Calculated properties

an AlSb(100)/P(010) stack was studied in r²SCAN+rVV10 with HSE06 band edges, where its VBO (AlSb relative to P) equals -0.00345 eV and its CBO (AlSb relative to P) equals 1.16 eV.

P-3m1 Ge2Sb2Te5(0001) on Cmcm TlI(001) was studied in r²SCAN+rVV10 with HSE06 band edges, where its VBO (Ge2Sb2Te5 relative to TlI) equals 0.78 eV.

Within r²SCAN+rVV10 with HSE06 band edges, a BaMoO4(001)/orthorhombic BaTiO3(100) stack is found to have a VBO (BaMoO4 relative to BaTiO3) of -1.42 eV and a CBO (BaMoO4 relative to BaTiO3) of 0.588 eV.

an AgYTe2(101)/Ag2O3(110) stack was studied in r²SCAN+rVV10 with HSE06 band edges, where its VBO (AgYTe2 relative to Ag2O3) equals 1.54 eV and its CBO (AgYTe2 relative to Ag2O3) equals 1.27 eV.

Within r²SCAN+rVV10, a ZnSnP2(100)/Si3Ge(110) [diamond structure (100)] stack, fit 2 (remark: not checked against measurements) is found to have a VBO (ZnSnP2 relative to Si3Ge) of -0.65 eV and a CBO (ZnSnP2 relative to Si3Ge) of 0.18 eV.

a MgF2(110)/trigonal SiO2(10-10) stack, fit 2 was studied in r²SCAN+rVV10 with HSE06 band edges, where its VBO (MgF2 relative to SiO2) equals -1.99 eV and its CBO (MgF2 relative to SiO2) equals -0.227 eV.

Within r²SCAN+rVV10 with HSE06 band edges, a hexagonal CdS(10-10)/InGaO3(10-10) stack is found to have a VBO (CdS relative to InGaO3) of 1.05 eV and a CBO (CdS relative to InGaO3) of -0.06 eV.

a WS2(0001)/OsAl2(001) stack was studied in r²SCAN+rVV10 with HSE06 band edges, where its VBO (WS2 relative to OsAl2) equals -0.187 eV and its CBO (WS2 relative to OsAl2) equals 0.283 eV.

a CuAlSe2(110)/ZnSnP2(110) stack was studied in r²SCAN+rVV10 with HSE06 band edges (remark: not checked against measurements), where its VBO (CuAlSe2 relative to ZnSnP2) equals -0.33 eV and its CBO (CuAlSe2 relative to ZnSnP2) equals 0.26 eV.

a HgCdO2(100)/Y2SiO5(10-1) stack was studied in r²SCAN+rVV10 with HSE06 band edges, where its VBO (HgCdO2 relative to Y2SiO5) equals 0.70 eV and its CBO (HgCdO2 relative to Y2SiO5) equals -4.00 eV.

Within r²SCAN+rVV10 with HSE06 band edges, R-3m CdCl2(0001) on R-3m NiCl2(0001) is found to have a VBO (CdCl2 relative to NiCl2) of -0.614 eV and a CBO (CdCl2 relative to NiCl2) of 0.0139 eV.

a Ba2PCl(10-14)/Te(10-10) stack was studied in r²SCAN+rVV10 with HSE06 band edges, where its VBO (Ba2PCl relative to Te) equals -0.45 eV and its CBO (Ba2PCl relative to Te) equals 0.95 eV.